Calculated properties

We ran r2SCAN with HSE06 band edges on Co at the Mo position in MoTeO$_{6}$ [R-3] (remark: further charges may be stable) and found that its zero-phonon line for hole capture in charge state -2 is 1.52 eV, its Franck-Condon shift d$_{FC}$ for capture of a hole by a center of charge -2 is 0.40 eV, its mean phonon energy ħω for hole capture at q = -2 is 75 meV, its lower limit of the Huang-Rhys parameter for hole capture at q = -2 is 5.3, its crossing-point barrier for nonradiative multiphonon hole capture by the center in charge state -2 is 0.80 eV and its PL peak position for radiative hole capture by the -2 charge state is 1.12 eV.
We ran r2SCAN meta-GGA on Ba4TeSCl4 [Pmn21] (no spin) and found that its mean atomic volume is 34.5 Å3/atom.
When antisite P on the Al sublattice in ordered Ga$_{0.5}$Al$_{0.5}$P [R3m] (in the growth limit that most favours this defect) is calculated with r2SCAN with HSE06 band edges, the energy of defect formation with the Fermi level at the gap centre is 1.81 eV.
When AgCu$_{4}$Gd [F-43m] is calculated with r2SCAN meta-GGA (remark: without LO-TO splitting), the highest-frequency Γ mode without LO–TO splitting is 268 cm^-1.
When Al$_{5}$Pt$_{3}$La$_{2}$ [Ibam] is calculated with r2SCAN meta-GGA, the DOS at E$_{F}$ is 0.50 per eV per atom.
When RbCeBr3 [Pnma] is calculated with r2SCAN+U, the m*$_{h}$,∥c is 3.5 mₑ, the hole mass along the b-axis is 4.0 mₑ and the hole effective mass along the a axis is 6.5 mₑ.
When Pt$_{5}$Mn$_{4}$ [I4/mmm] is calculated with r2SCAN meta-GGA (remark: not the ground state), the mean atomic volume is 15.1 Å3/atom.
When AlNi$_{9}$Ta$_{2}$ [P4/mmm] is calculated with r2SCAN meta-GGA, the reflectance at 450 nm is 61 %, the reflectance at 550 nm is 62 %, the reflectance at 633 nm is 58 % and the reflectance at 650 nm is 58 %.
We ran r2SCAN meta-GGA on a (110) slab of V$_{6}$SiSb [Pm-3] (V termination above 2 V) and found that its workfunction is 3.82 eV.
We ran DFT (PBEsol) on AgCo3Al4 [P4/mmm] and found that its E$_{form}$ is -0.49 eV atom⁻¹.
We ran r2SCAN meta-GGA on ordered Sr$_{0.75}$Ca$_{0.25}$HfO$_{3}$ [Pm] (remark: signs depend on the cell's orientation) and found that its Pockels tensor component r$_{21}$ is 0.27 pm/V, its Pockels tensor component r$_{23}$ is -0.25 pm/V, its Pockels tensor component r$_{51}$ is -0.08 pm/V and its Pockels tensor component r$_{33}$ is -0.07 pm/V.
When kurgantaite SrCaB$_{5}$O$_{9}$Cl·H$_{2}$O (at a temperature of 300 K) is calculated with r2SCAN meta-GGA, the median v$_{g}$ (heat carriers) is 2.3 km s⁻¹.
We ran HSE06 + SOC on an AlAsSb (Sb content 87.5%)/InGaAs (In content 81.25%) heterostructure on InAs(001) and found that its ΔE$_{c}$ (In$_{0.8125}$Ga$_{0.1875}$As relative to AlAs$_{0.125}$Sb$_{0.875}$) is -1.327 eV, its ΔE$_{v}$ (AlAs$_{0.125}$Sb$_{0.875}$ relative to In$_{0.8125}$Ga$_{0.1875}$As) is 0.093 eV, its calculated band gap of AlAs$_{0.125}$Sb$_{0.875}$ is 1.497 eV and its calculated band gap of In$_{0.8125}$Ga$_{0.1875}$As is 0.262 eV.
When ZrB$_{12}$(110) [Fm-3m] on a La$_{2}$Zr$_{2}$O$_{7}$(110) [Fd-3m] substrate is calculated with r2SCAN+rVV10 (remark: this method failed a lab check: work of separation), the work of separation per unit area is 1.67 J m-2.
We ran r2SCAN+U on a (101) slab of Ti$_{2}$In$_{3}$FeO$_{10}$ [P2$_{1}$] (O termination above O and TiO$_{2}$, from the bulk band edges) and found that its surface EA is 4.28 eV.
We ran r2SCAN meta-GGA on ZnAuLa$_{2}$Ge$_{2}$ [Pmm2] and found that its Zn 3d orbital occupancy per atom is 9.9, its normalized first moment of the occupied Zn 3d projected density of states about E$_{F}$ is -7.52 eV, its Ge 4s orbital occupancy per atom is 1.5, its normalized first moment of the occupied Ge 4s projected density of states about E$_{F}$ is -8.65 eV, its Ge 4p orbital occupancy per atom is 3.3 and its normalized first moment of the occupied Ge 4p projected density of states about E$_{F}$ is -2.40 eV.